{"formula": "ZnMnIn4S8", "sg": "Cm", "xc": "HSE06", "high-frequency dielectric constant": 5.66, "RI": 2.38, "optical anisotropy Δn": 0.059, "R (below Eg)": 0.167, "electronic polarizability volume [Å³ per formula unit]": 47.0}
{"formula": "Rb2Zn3O4", "sg": "C2/c", "xc": "HSE06", "high-frequency dielectric constant": 3.32, "RI": 1.82, "optical anisotropy Δn": 0.034, "R (below Eg)": 0.085, "electronic polarizability volume [Å³ per formula unit]": 14.5}